NdBiTeO$_6$ (P2$_1$2$_1$2$_1$, No. 19) was studied in r2SCAN, where its cell volume equals 521.3 Å³ and its number of formula units Z equals 4.
LiICl4 (P21/c) was studied in r2SCAN+rVV10, where its cell volume equals 303.8 Å³ and its number of formula units Z equals 2.
Within PBE+D3(BJ), Al$_2$NP (P3m1, No. 156) is found to have a cell volume of 119.0 Å³ and a number of atoms in the cell of 8.
Within MACE-MPA-0 (machine-learned potential), Hf3Ti3NiAl2 (Amm2) is found to have a cell volume (Z = 2) of 321.7 Å³.
Within PBE+D3(BJ), HfSSe (P$\bar{3}$m1, No. 164) is found to have a cell volume of 137.8 Å³ and a number of formula units Z of 2.
MgZr$_2$O$_5$ (Cmcm, No. 63) was studied in r2SCAN, where its cell volume equals 431.4 Å³ and its number of atoms in the cell equals 32.
Within PBEsol, CrVO4-type aluminum orthophosphate is found to have a cell volume (24 atoms) of 235.2 Å³.
RbBiO$_3$ (R$\bar{3}$, No. 148) was studied in r2SCAN+rVV10, where its cell volume (hexagonal axes) equals 543.3 Å³ and its number of formula units Z equals 6.
Within HSE06, NaLiBe$_2$As$_2$ (P$\bar{3}$m1, No. 164) is found to have a cell volume of 101.9 Å³, a number of formula units Z of 1 and a volume per atom of 16.99 Å³.
Within r2SCAN, GaSiO3 (I41/a) is found to have a cell volume of 2520 Å³ and a number of atoms in the cell of 160.
Ti$_4$Co$_5$Ni (P4/mmm, No. 123) was studied in EAM (force field) (remark: doubtful: it relaxed to a cell whose proportions differ from the given one's by over 8%), where its cell volume (10 atoms) equals 135.3 Å³ and its volume per atom equals 13.53 Å³.
Ag$_3$Pb$_2$Ge$_3$P$_6$ (I$\bar{4}$3m, No. 217) was studied in r2SCAN, where its cell volume (56 atoms) equals 1205 Å³.
Cd$_2$ZnS$_3$ (I$\bar{4}$m2, No. 119) was studied in PET-MAD-S 1.6+D3(BJ) (machine-learned potential), where its cell volume equals 275.0 Å³ and its number of atoms in the cell equals 12.
Within r2SCAN, SrHfO$_3$ (strontium hafnium oxide) (Cmcm, No. 63) is found to have a cell volume of 269.6 Å³ and a number of atoms in the cell of 20.
CuGa$_2$AsTe$_2$ (I$\bar{4}$m2, No. 119) was studied in PET-MAD-S 1.6 (machine-learned potential), where its cell volume equals 310.5 Å³ and its number of formula units Z equals 2.
Li2NbOCl4 (C2/m) was studied in r2SCAN+rVV10, where its cell volume (Z = 4) equals 604.2 Å³ and its volume per atom equals 18.88 Å³.
Within r2SCAN, SrVO$_3$ (P6$_3$/mmc, No. 194) is found to have a cell volume (30 atoms) of 351.9 Å³.
Within PBEsol, KSr$_2$VO$_5$ (I4/mcm, No. 140) is found to have a cell volume (36 atoms) of 546.1 Å³ and a volume per atom of 15.17 Å³.
Within PBE, LaFe$_2$Ge$_2$ (I4/mmm, No. 139) is found to have a cell volume (10 atoms) of 176.6 Å³ and a volume per atom of 17.66 Å³.
AgBi3Te4Br2 (C2/m) was studied in r2SCAN+rVV10, where its cell volume (Z = 2) equals 667.0 Å³.
Within PET-OMat-S (machine-learned potential), Ru$_7$Pt (P4/mmm, No. 123) is found to have a cell volume (Z = 1) of 115.8 Å³.
BaZnGa$_3$ (I$\bar{4}$m2, No. 119) was studied in LDA, where its cell volume (Z = 2) equals 207.1 Å³.
Within TPSS, V2NbN3 (P-62m) is found to have a cell volume (12 atoms) of 123.3 Å³ and a volume per atom of 10.28 Å³.
rock-salt GaN (Fm-3m) was studied in PBE, where its cell volume (Z = 4) equals 77.79 Å³.